When TlCdCl2F [P21/m] is calculated with r²SCAN+rVV10, the conduction-band effective mass is 0.69 m0.